Formula & Space group & Functional & Result \\
\hline
PbGe & P6₃mc & rVV10 & volume of the conventional unit cell (4 atoms) 138.0 Å³ \\
Mg₂CuAlTe₄ & I4̄2m & PET-OMat-S (machine-learned potential) & volume of the conventional unit cell 498.3 Å³; number of atoms in the cell 16 \\
ordered Si₀.₂₅Ge₀.₇₅ & Cmcm & DFT-LDA & volume of the conventional unit cell (16 atoms) 349.0 Å³ \\
TiS2 & P63/mmc & optB86b-vdW & volume of the conventional unit cell 110.9 Å³; number of atoms in the cell 6 \\
Ba₂CaAu₄Sn₃ & P4̄m2 & r2SCAN meta-GGA & volume of the conventional unit cell (Z = 1) 271.3 Å³ \\
CaCu₂Ga₃ & P6/mmm & DFT (PBEsol) & volume of the conventional unit cell (Z = 1) 98.19 Å³ \\
BaAuH₃ & R3m & SG4 & volume of the conventional unit cell (hexagonal axes) 226.4 Å³; number of atoms in the cell 15 \\
In3Se2 & R-3m & r2SCAN meta-GGA & volume of the conventional unit cell (hexagonal axes, Z = 3) 404.5 Å³ \\